crystal & symmetry & system & theory & remark & cleavage energy [J/m2] \\
\hline
bismuth selenobromide (BiSeBr) & P3m1, No. 156 & free-standing 2D crystal, 1 layer thick & rVV10 & - & 0.32 \\
ordered Hf$_{0.25}$Zr$_{0.5}$Ti$_{0.25}$S$_2$ & P2, No. 3 & free-standing 2D crystal, 2-layer & rev-vdW-DF2 & - & 0.35 \\
RhTeBr & P3m1, No. 156 & free-standing 2D crystal, 2-layer & rVV10 & - & 0.48 \\
Mo$_3$Re$_2$S$_{10}$ & Cm, No. 8 & free-standing 2D crystal, 2-layer & rVV10 & - & 0.50 \\
Sb$_3$AsSe$_6$ & P2$_1$/m, No. 11 & free-standing 2D crystal, 1 layer thick & PET-OMat-S+D3(BJ) (machine-learned potential) & - & 0.66 \\
ZrNb$_2$Te$_6$ & C2/m, No. 12 & free-standing 2D crystal, 2-layer & r2SCAN+D3(BJ) & doubtful: the reference from which the result counts may be unsound & 0.33 \\
ZrTiS4 & P2/m & sheet, 2 layers & rev-vdW-DF2 & - & 0.36 \\
Bi$_2$OS$_2$ & C2/m, No. 12 & free-standing 2D crystal, 1 layer thick & SevenNet-l3i5+D3(BJ) (machine-learned potential) & - & 0.53 \\
ZrBrCl & R3m, No. 160 & free-standing 2D crystal, 3-layer & r2SCAN+D3(BJ) & - & 0.33 \\
ordered InTe$_{0.5}$Se$_{0.5}$ & P$\bar{3}$m1, No. 164 & free-standing 2D crystal, 1 layer thick & HSE06+D3 & - & 0.18 \\
alpha-tin selenide & Pnma, No. 62 & free-standing 2D crystal, 1 layer thick & r2SCAN+rVV10 & - & 0.50 \\
W2SeTe3 & Pmc21 & sheet, 2 layers & rVV10 & - & 0.48 \\